## strontium lanthanum bismuth oxide Sr2LaBiO6 (R-3)
r²SCAN+rVV10 results
unit cell volume (hexagonal axes): 479.5 Å³
number of formula units Z: 3
volume per atom: 15.98 Å³

## silver aluminum selenide AgAl5Se8 (P-42m)
WC results
volume of the unit cell (Z = 1): 340.4 Å³
volume per atom: 24.31 Å³

## GeSi3O8 (P3)
GGA-PBEsol results
unit cell volume: 195.9 Å³
number of formula units Z: 1

## indium gallium aluminum antimonide In2Ga2AlSb5 (C2)
GGA-PBEsol results
remark: doubtful: it relaxed to a cell whose proportions differ from the given one's by over 8%
unit cell volume: 1242 Å³
number of formula units Z: 4
volume per atom: 31.04 Å³

## Pt4Ti4SiGe3 (P-43m)
GGA-PBEsol results
cell volume V: 205.4 Å³
number of formula units Z: 1
volume per atom: 17.11 Å³

## Y3ZnC3 (Pmma)
r²SCAN+D4 results
volume of the unit cell: 248.1 Å³
number of atoms in the cell: 14

## Na2LiAlH6 (Fm-3m)
r²SCAN results
cell volume: 387.2 Å³
number of formula units Z: 4

## VIrNi intermetallic (P63/mmc)
r²SCAN results
volume of the conventional unit cell: 75.04 Å³
number of atoms in the cell: 6
volume per atom: 12.51 Å³

## calcium yttrium lithium sulfide CaYLiS3 (C2/m)
SevenNet-l3i5 (machine-learned potential) results
cell volume (24 atoms): 514.6 Å³

## Sr2Ta2O7 (Fd-3m)
PBE0 results
conventional cell volume (Z = 8): 1201 Å³

## strontium zirconium osmium oxide Sr3ZrOsO7 (I4mm)
SevenNet-0 (machine-learned potential) results
unit-cell volume: 352.4 Å³
number of atoms in the cell: 24
volume per atom: 14.68 Å³

## K2Ba3Hf2O5ClF5 (P4/nmm)
r²SCAN results
unit cell volume (Z = 2): 627.8 Å³

## MgRh2In intermetallic (Fm-3m)
r²SCAN results
unit cell volume (16 atoms): 249.1 Å³
volume per atom: 15.57 Å³

## L12 Ni3Ge (Pm-3m)
r²SCAN results
unit cell volume: 44.08 Å³
number of formula units Z: 1

## Zn2RbBO3H2 (R32)
GGA-PBE results
volume of the conventional unit cell (hexagonal axes, 27 atoms): 420.8 Å³

## Sr2Fe3As2O2 (I4/mmm)
r²SCAN results
unit cell volume (Z = 2): 305.1 Å³

## Ag2AlO4 (I41/a)
MACE-MPA-0 (machine-learned potential) results
cell volume: 318.8 Å³
number of atoms in the cell: 28

## Fe7Al8 intermetallic (P4/mmm)
r²SCAN results
unit cell volume: 394.2 Å³
number of atoms in the cell: 30

## orthoferrite samarium ferrite
B3LYP results
unit cell volume (Z = 4): 239.2 Å³
volume per atom: 11.96 Å³

## In3NP2 (P3m1)
SevenNet-l3i5 (machine-learned potential) results
volume of the unit cell (Z = 1): 134.0 Å³
volume per atom: 22.34 Å³

## tantalum niobium boride Ta5NbB4 (P4/m)
GGA-PBE results
cell volume V: 127.1 Å³
number of formula units Z: 1

## HgZnSn2Sb4 (C2)
r²SCAN results
unit-cell volume: 531.8 Å³
number of atoms in the cell: 16

## SrAlBO3F2 (P-62c)
r²SCAN results
cell volume (16 atoms): 175.8 Å³

## TaNb2W2Mo intermetallic (Cmmm)
r²SCAN results
unit-cell volume: 200.7 Å³
number of formula units Z: 2
volume per atom: 16.72 Å³